Task: estimate the DFT (PBEsol) result for orthorhombic Pd3Th2Ge4 in No. 38.
Answer: direction-averaged CLTE (PBEsol, full QHA, T = 300 K) 12.5 ppm/K and PBEsol thermal expansion mode cancellation ratio −α_neg/α_pos at room temperature 0.0 %

Q: What does DFT (PBEsol) give for NiSi2P3 in Imm2?
A: The direction-averaged CLTE (PBEsol, full QHA, T = 300 K) is 3.4 ppm/K and the fraction of the positive contribution to thermal expansion canceled by modes with negative Grüneisen parameters at room temperature (PBEsol) is 36 %.

Task: estimate the DFT (PBEsol) result for tetragonal Ir4GdB4 in No. 86.
Answer: direction-averaged CLTE (PBEsol, full QHA, T = 300 K) 5.6 ppm/K and PBEsol thermal expansion mode cancellation ratio −α_neg/α_pos at room temperature 0.0 %

Task: estimate the DFT (PBEsol) result for tetragonal Tl6CaSr in No. 123.
Answer: direction-averaged CLTE (PBEsol, full QHA, T = 300 K) 40.6 ppm/K, PBEsol thermal expansion mode cancellation ratio −α_neg/α_pos at room temperature 0.0 % and adiabatic compression heating coefficient at room temperature calculated with PBEsol 18.1 K/GPa

Task: estimate the DFT (PBEsol) result for orthorhombic Ni3Gd2B6 in No. 65.
Answer: direction-averaged CLTE (PBEsol, full QHA, T = 300 K) 8.2 ppm/K and PBEsol thermal expansion mode cancellation ratio −α_neg/α_pos at room temperature 0.0 %

Task: estimate the DFT (PBEsol) result for orthorhombic Al8Au in No. 65.
Answer: direction-averaged CLTE (PBEsol, full QHA, T = 300 K) 19.5 ppm/K, PBEsol thermal expansion mode cancellation ratio −α_neg/α_pos at room temperature 0.0 % and PBEsol thermal expansion mismatch with 21 × 10⁻⁶/K (average linear coefficient at room temperature) 3.4 ppm/K

Q: What does PBEsol, fully quasi-harmonic give for SrTa2S4 in Imm2?
A: The direction-averaged CLTE (PBEsol, full QHA, T = 300 K) is 7.4 ppm/K.

Q: What does DFT (PBEsol) give for Sr3CaTl12 in Im-3m?
A: The direction-averaged CLTE (PBEsol, full QHA, T = 300 K) is 39.8 ppm/K, the PBEsol thermal expansion mode cancellation ratio −α_neg/α_pos at room temperature is 0.0 % and the adiabatic compression heating coefficient at room temperature calculated with PBEsol is 18.3 K/GPa.

Q: What does DFT (PBEsol) give for AlTi2C MAX phase?
A: The direction-averaged CLTE (PBEsol, full QHA, T = 300 K) is 7.0 ppm/K and the PBEsol thermal expansion mode cancellation ratio −α_neg/α_pos at room temperature is 0.0 %.
Measurements on it find a linear thermal expansion coefficient of 8.1 10⁻⁶/K (average over a and c axes, X-ray diffraction).

Q: What does PBEsol, fully quasi-harmonic give for orthorhombic erbium phosphate in No. 63?
A: The direction-averaged CLTE (PBEsol, full QHA, T = 300 K) is 7.9 ppm/K.
Measurements on ErPO4 (zircon, I41/amd) find a linear thermal expansion coefficient of 6 10⁻⁶/K (293 to 1273 K, dilatometer).

Q: What does DFT (PBEsol) give for hexagonal NiDy2As2 in No. 194?
A: The direction-averaged CLTE (PBEsol, full QHA, T = 300 K) is 8.1 ppm/K and the abs(mean α_L) (PBEsol, 300 K) is 7.7 ppm/K.

Q: What does PBEsol, fully quasi-harmonic give for trigonal TaZr2CN2 in No. 164?
A: The direction-averaged CLTE (PBEsol, full QHA, T = 300 K) is 8.0 ppm/K.

Q: What does PBEsol, fully quasi-harmonic give for NbMo3 in Fm-3m?
A: The direction-averaged CLTE (PBEsol, full QHA, T = 300 K) is 5.2 ppm/K.

Q: What does PBEsol, fully quasi-harmonic give for NaHoO2 in R-3m?
A: The direction-averaged CLTE (PBEsol, full QHA, T = 300 K) is 17.0 ppm/K.

Q: What does DFT (PBEsol) give for hexagonal RhYP in No. 194?
A: The direction-averaged CLTE (PBEsol, full QHA, T = 300 K) is 8.4 ppm/K and the PBEsol thermal expansion mode cancellation ratio −α_neg/α_pos at room temperature is 10 %.

Q: What does DFT (PBEsol) give for Lu4PdGa12 in Im-3m?
A: The direction-averaged CLTE (PBEsol, full QHA, T = 300 K) is 17.1 ppm/K and the PBEsol thermal expansion mode cancellation ratio −α_neg/α_pos at room temperature is 0.0 %.

Q: What does DFT (PBEsol) give for hexagonal Zr5Ge3C in No. 193?
A: The direction-averaged CLTE (PBEsol, full QHA, T = 300 K) is 7.9 ppm/K and the PBEsol thermal expansion mode cancellation ratio −α_neg/α_pos at room temperature is 0.0 %.